Simulation summary

When gallium aluminum selenide (GaAlSe3) (No. 36) is calculated with r2SCAN and r2SCAN+rVV10 (remark: signs depend on the cell's orientation), the electronic part of the linear electro-optic coefficient r33 is -0.79 pm/V, the electronic part of the linear electro-optic coefficient r23 is 0.63 pm/V, the electronic part of the linear electro-optic coefficient r42 is 0.45 pm/V, the electronic part of the linear electro-optic coefficient r13 is 0.20 pm/V and the electronic part of the linear electro-optic coefficient r51 is 0.18 pm/V.
We ran r²SCAN on TiGeO4 (No. 119) (remark: signs depend on the cell's orientation) and found that its electronic part of the linear electro-optic coefficient r51 is 1.57 pm/V and its electronic part of the linear electro-optic coefficient r13 is 1.60 pm/V.
When Fe2Se3S (Pm) is calculated with r²SCAN (remark: signs depend on the cell's orientation), the electronic part of the linear electro-optic coefficient r11 is 0.43 pm/V, the electronic part of the linear electro-optic coefficient r21 is 0.16 pm/V, the electronic part of the linear electro-optic coefficient r31 is 0.19 pm/V, the electronic part of the linear electro-optic coefficient r13 is -0.13 pm/V, the electronic part of the linear electro-optic coefficient r23 is -0.16 pm/V and the electronic part of the linear electro-optic coefficient r62 is 0.12 pm/V.
We ran r2SCAN and r2SCAN+rVV10 on yttrium copper telluride (YCuTe2) (No. 156) (remark: signs depend on the cell's orientation) and found that its electronic part of the linear electro-optic coefficient r22 is -1.73 pm/V, its electronic part of the linear electro-optic coefficient r33 is 2.03 pm/V, its electronic part of the linear electro-optic coefficient r51 is 0.64 pm/V and its electronic part of the linear electro-optic coefficient r13 is 0.63 pm/V.
We ran r²SCAN on Ag2CdSiSe2S2 (No. 5) (remark: signs depend on the cell's orientation) and found that its electronic part of the linear electro-optic coefficient r43 is 1.09 pm/V, its electronic part of the linear electro-optic coefficient r32 is 1.04 pm/V, its electronic part of the linear electro-optic coefficient r52 is 0.90 pm/V, its electronic part of the linear electro-optic coefficient r63 is 0.91 pm/V, its electronic part of the linear electro-optic coefficient r12 is -0.14 pm/V and its electronic part of the linear electro-optic coefficient r41 is 0.93 pm/V.
We ran r²SCAN on Ag2HgSiSe2S2 (C2) (remark: signs depend on the cell's orientation) and found that its electronic part of the linear electro-optic coefficient r43 is 3.99 pm/V, its electronic part of the linear electro-optic coefficient r32 is 4.07 pm/V, its electronic part of the linear electro-optic coefficient r22 is 3.83 pm/V, its electronic part of the linear electro-optic coefficient r52 is 1.90 pm/V, its electronic part of the linear electro-optic coefficient r41 is 1.65 pm/V and its electronic part of the linear electro-optic coefficient r63 is 1.82 pm/V.
When Ag2Al2Te3S (C2) is calculated with r2SCAN and r2SCAN+rVV10 (remark: signs depend on the cell's orientation), the electronic part of the linear electro-optic coefficient r43 is -1.72 pm/V, the electronic part of the linear electro-optic coefficient r63 is -1.60 pm/V, the electronic part of the linear electro-optic coefficient r12 is 1.25 pm/V, the electronic part of the linear electro-optic coefficient r32 is -1.72 pm/V, the electronic part of the linear electro-optic coefficient r52 is -1.60 pm/V and the electronic part of the linear electro-optic coefficient r41 is -1.53 pm/V.
We ran r²SCAN on sodium tetrahydroxyborate (No. 19) (remark: signs depend on the cell's orientation) and found that its electronic part of the linear electro-optic coefficient r52 is 0.09 pm/V, its electronic part of the linear electro-optic coefficient r41 is 0.09 pm/V and its electronic part of the linear electro-optic coefficient r63 is 0.09 pm/V.
We ran r2SCAN and r2SCAN+rVV10 on magnesium cadmium zinc selenide (MgCdZn2Se4) (No. 121) (remark: signs depend on the cell's orientation) and found that its electronic part of the linear electro-optic coefficient r63 is -1.94 pm/V and its electronic part of the linear electro-optic coefficient r41 is -1.95 pm/V.
When arsenic pentoxide (No. 92) is calculated with r²SCAN (remark: signs depend on the cell's orientation), the electronic part of the linear electro-optic coefficient r41 is 0.00 pm/V.
When molybdenum disulfide (No. 187) is calculated with r2SCAN and r2SCAN+rVV10 (remark: signs depend on the cell's orientation), the electronic part of the linear electro-optic coefficient r22 is -0.01 pm/V.
When Sr2Zn2O2SeS (No. 156) is calculated with r²SCAN (remark: signs depend on the cell's orientation), the electronic part of the linear electro-optic coefficient r33 is -1.11 pm/V, the electronic part of the linear electro-optic coefficient r51 is -0.13 pm/V, the electronic part of the linear electro-optic coefficient r13 is -0.10 pm/V and the electronic part of the linear electro-optic coefficient r22 is -0.12 pm/V.